CaO4 in P2/m, no. 10
functional: LDA
conventional cell volume (5 atoms): 58.01 Å³
volume per atom: 11.60 Å³

alpha-selenium(IV) oxide
functional: rev-vdW-DF2
unit-cell volume (Z = 8): 353.1 Å³

Li2IrHg in I4/mmm, no. 139
functional: PET-OMat-S (machine-learned potential)
unit cell volume (8 atoms): 120.3 Å³
volume per atom: 15.04 Å³

Au2Ag3Ca in Imm2, no. 44
functional: r2SCAN-L
conventional cell volume: 243.4 Å³
number of atoms in the cell: 12

CsBiGeO4 in P21/m
functional: r2SCAN
unit-cell volume (Z = 2): 282.1 Å³
volume per atom: 20.15 Å³

MoWSTe3 in P3m1, no. 156
functional: rev-vdW-DF2
cell volume (12 atoms): 280.5 Å³

AlRhTa4 in I422, no. 97
functional: HSE12s
unit cell volume: 203.1 Å³
number of formula units Z: 2

CuAg2CaF6 in P2_1/c, no. 14
functional: r2SCAN
unit cell volume: 276.0 Å³
number of formula units Z: 2

TiZrPbSrO6 in P4mm, no. 99
functional: PBEsol
volume of the unit cell (10 atoms): 131.8 Å³

SnSiO4 in Pnc2, no. 30
functional: r2SCAN
volume of the unit cell: 117.8 Å³
number of formula units Z: 2

KHg2NbMo2Te2Se4 in C2
functional: r2SCAN+rVV10
volume of the unit cell: 581.5 Å³
number of atoms in the cell: 24
volume per atom: 24.23 Å³

Sn4Ge7Si in P3m1
functional: MACE-MPA-0 (machine-learned potential)
unit cell volume: 322.0 Å³
number of formula units Z: 1